Task: estimate the r²SCAN result for orthorhombic CaPbO3.
Answer: elastic modulus c11 246 GPa, elastic modulus c12 86.2 GPa, elastic modulus c13 100 GPa, elastic modulus c22 195 GPa, elastic modulus c23 81.8 GPa and elastic modulus c33 199 GPa